Computed values

- In2NAs (P-4m2, #115): PET-OMAD-S (machine-learned potential) unit cell volume (4 atoms) 84.89 Å³
- TbNi2B2 (C2/c): DFT (r2SCAN) volume of the conventional unit cell 240.8 Å³, number of atoms in the cell 20
- LaPd5 (P6/mmm, #191): DFT (PBEsol) cell volume (Z = 1) 107.6 Å³, volume per atom 17.94 Å³
- Rb2HfOF4 (P4/mmm, #123): DFT (r2SCAN) cell volume V 161.8 Å³, number of formula units Z 1
- CaLa2Ru (Pnma, #62): DFT (r2SCAN) unit cell volume (16 atoms) 509.8 Å³, volume per atom 31.86 Å³
- CuPt-ordered In2AsP (R3m): r²SCAN+rVV10 unit cell volume (hexagonal axes) 321.2 Å³, number of formula units Z 3
- Pb2GeTe3 (P3m1): MACE-MPA-0 (machine-learned potential) (remark: doubtful) unit-cell volume (12 atoms) 390.8 Å³, volume per atom 32.57 Å³
- K3NaMo2O8 (C2/c): r²SCAN+rVV10 volume of the conventional unit cell (56 atoms) 919.5 Å³, volume per atom 16.42 Å³
- MnFe2Ni (P3m1, #156): r²SCAN+rVV10 volume of the conventional unit cell 48.76 Å³, number of atoms in the cell 4
- HfCoB3 (Cmcm): r²SCAN+rVV10 volume of the unit cell (Z = 4) 180.7 Å³, volume per atom 9.033 Å³
- Mn2Ti2CSi2 (I4/mmm, #139): DFT (PBEsol) unit-cell volume 173.0 Å³, number of formula units Z 2
- Sn3Si5 (C2/c): PET-OMAD-S (machine-learned potential) cell volume V 797.3 Å³, number of formula units Z 4